When LaNiCuIn2 (P4/nmm) is calculated with r2SCAN, the unit cell volume is 210.3 Å³ and the number of atoms in the cell is 10.
We ran PBEsol on K4Na2PSb (Amm2) and found that its conventional cell volume is 532.6 Å³, its number of atoms in the cell is 16 and its volume per atom is 33.29 Å³.
When monoclinic bismuth scandate is calculated with r2SCAN, the unit cell volume is 550.4 Å³ and the number of formula units Z is 8.
We ran rVV10 on As₂OS₂ (P4/nmm, no. 129) and found that its volume of the unit cell is 177.7 Å³ and its number of formula units Z is 2.
When IrGe₂ (I4/mcm, no. 140) is calculated with MS-PBEl, the volume of the conventional unit cell (12 atoms) is 187.5 Å³ and the volume per atom is 15.62 Å³.
We ran PET-OMAD-S (machine-learned potential) on Pb2SSe (Pmm2) (remark: doubtful) and found that its unit cell volume is 108.4 Å³ and its number of formula units Z is 1.
We ran r2SCAN+U+rVV10 on Cs₂MnAuF₈ (C2/m, no. 12) and found that its unit-cell volume is 435.4 Å³, its number of formula units Z is 2 and its volume per atom is 18.14 Å³.
We ran PBEsol on Si₅C₃Ge₂ (Imm2, no. 44) and found that its volume of the unit cell is 265.8 Å³ and its number of atoms in the cell is 20.
We ran r2SCAN+SOC on LaPd₄Pt (Cmmm, no. 65) and found that its conventional cell volume (12 atoms) is 221.2 Å³.
We ran r2SCAN on CdZnO₂ (P4̄m2, no. 115) and found that its unit cell volume is 55.44 Å³ and its number of formula units Z is 1.
When MgPbO2 (P4mm) is calculated with rev-vdW-DF2, the cell volume V is 212.1 Å³ and the number of formula units Z is 3.
We ran r2SCAN+rVV10 on ScSn3 (Pm-3m) and found that its volume of the conventional unit cell (4 atoms) is 95.76 Å³.
We ran r2SCAN on Pb₂TiSiO₆ (Pmn2₁, no. 31) and found that its cell volume V (20 atoms) is 330.2 Å³.
When ScZr₅ (P6̄2m, no. 189) is calculated with r2SCAN, the conventional cell volume (Z = 1) is 141.2 Å³.
When Sn₅SiN₈ (R3̄m, no. 166) is calculated with AM05, the cell volume V (hexagonal axes) is 520.3 Å³, the number of formula units Z is 3 and the volume per atom is 12.39 Å³.
We ran PBEsol on Tl₂FeGeTe₄ (I4̄2m, no. 121) and found that its unit-cell volume (Z = 2) is 467.9 Å³ and its volume per atom is 29.25 Å³.